{"compound": "Cd3ZnTe4", "space_group": "Amm2, No. 38", "method": "AM05", "unit cell volume [Å³]": 522.5, "number of formula units Z": 2, "volume per atom [Å³]": 32.66}